DFT results

Crystal, Space group, System, Theory, Remark, Peak thermoelectric power factor per relaxation time at room temperature [×10¹⁰ W/(m K² s)], Peak thermoelectric power factor per relaxation time at 600 K [×10¹⁰ W/(m K² s)], Peak thermoelectric power factor per relaxation time at 900 K [×10¹⁰ W/(m K² s)]
orthorhombic Sr2ZnAs2, No. 36, CB electrons, r2SCAN + spin-orbit coupling, "The undoped crystal's own electrons and holes change the coefficient by 10 μV/K or more up to 10¹⁸ per cm³ at 900 K, and the second set's often at heavier doping and lower temperature too. Those values hang on the gap, and on giving electrons and holes the same relaxation time. r2SCAN usually makes a gap too narrow. HSE06 gives these bands a gap of 1.12 eV", 3.4, 10, 20
triclinic PdAu2F6, No. 2, CB electrons, r2SCAN + spin-orbit coupling, "The undoped crystal's own electrons and holes change the coefficient by 10 μV/K or more up to 10¹⁹ per cm³ at 600 K and up to 10²⁰ at 900 K, and the second set's often at heavier doping and lower temperature too. Those values hang on the gap, and on giving electrons and holes the same relaxation time. r2SCAN usually makes a gap too narrow. HSE06 gives these bands a gap of 1.90 eV", 17, 34, 42
La3InO6, Cmc21, holes, HSE06 + spin-orbit coupling, -, 8.7, 13, 15
Ba3W2O9, R-3m, holes, r2SCAN + spin-orbit coupling, -, 22, 31, 35
Li8N2Te, I41md, holes, r2SCAN + spin-orbit coupling, -, 8.7, 19, 22
monoclinic Sr2YTaO6, No. 14, positive charge carriers (holes), HSE06 + spin-orbit coupling, "The holes are so heavy that they may hop rather than move in bands, which the calculation assumes", 19, 22, 26
matlockite-type BaClF, No. 129, CB electrons, r2SCAN + spin-orbit coupling, -, 3.4, 9.4, 17
orthorhombic SrSnO3, No. 74, positive charge carriers (holes), HSE06 + spin-orbit coupling, -, 26, 48, 58
monoclinic BaYGaS4, No. 11, positive charge carriers (holes), r2SCAN + spin-orbit coupling, -, 11, 21, 28
monoclinic Cu2ZnSiTe3S, No. 8, positive charge carriers (holes), r2SCAN + spin-orbit coupling, "The undoped crystal's own electrons and holes change the coefficient by 10 μV/K or more up to 10¹⁸ per cm³ at 600 K and up to 10¹⁹ at 900 K, and the second set's often at heavier doping and lower temperature too. Those values, of which some even have their sign reversed, hang on the gap, and on giving electrons and holes the same relaxation time. r2SCAN usually makes a gap too narrow. HSE06 gives these bands a gap of 1.02 eV", 13, 37, 60
cubic Zn3BeTe4, No. 215, CB electrons, HSE06 + spin-orbit coupling, -, 19, 67, 130
orthorhombic Bi3ScO7, No. 20, positive charge carriers (holes), HSE06 + spin-orbit coupling, -, 14, 23, 25